Task: estimate the r²SCAN result for Au₉Hf (C2/m, no. 12).
Answer: ρ × λ (worst axis) 18.3 ×10⁻¹⁶ Ω m²

Task: estimate the r²SCAN result for PdNi₃Co₂ (R-3m, no. 166).
Answer: ρ × λ (worst axis) 15.0 ×10⁻¹⁶ Ω m² and current spin polarization 45 %

Task: estimate the r²SCAN result for SrLaAgSi3 (Fmmm).
Answer: ρ × λ (worst axis) 46.8 ×10⁻¹⁶ Ω m²

Q: What does r²SCAN give for Co₂B (Pnma, no. 62)?
A: The ρ × λ (worst axis) is 13.1 ×10⁻¹⁶ Ω m² and the current spin polarization is 52 %.